Calculations on thorium orthogermanate (I41/amd) with GGA-PBEsol yield a phonon ⟨Γ/ω⟩ at 600 K (PBEsol, BTE) of 3.2 %, a smallest eigenvalue of κ_lat (PBEsol, phonon BTE, T = 600 K) of 4.92 W/(m·K), a lattice thermal conductivity anisotropy κ_max/κ_min at 600 K (PBEsol, BTE) of 1.11, a κL in the highest-conductivity direction (BTE, PBEsol, 600 K) of 5.44 W/(m·K), a MFP above which phonons contribute half of κL at 600 K from the Boltzmann transport equation with PBEsol of 23.7 nm and an average κL at 600 K without isotope scattering (PBEsol, phonon BTE) of 5.10 W/(m·K).